Calculated properties

compound & space group & functional & result \\
\hline
Mn7Fe & Fm-3m & r²SCAN & μ0M 1.19 T; spin polarization at the Fermi level -84 % \\
Ag2NiMnO4 & P2/c & r²SCAN+U & μ0M 0.00 T; magnetic energy difference ΔE = E_other − EFM (lowest-energy other order) -13 meV per magnetic atom \\